Computed values

1. Cu2HgSiSe3S in Cm: r2SCAN total spin moment 0.00 μB/formula unit
2. Ba4Be3SiO6N2 in C2/m: r2SCAN+rVV10 total spin moment 0.00 μB/formula unit